Al2PN (space group P4/mmm) by PET-OMAD-S (machine-learned potential) -> highest zone-centre vibration of the computed cell 548.6 cm⁻¹